compound, space group, functional, states at the Fermi level [per eV per atom]
GdPtAs, P63/mmc, r²SCAN, 0.19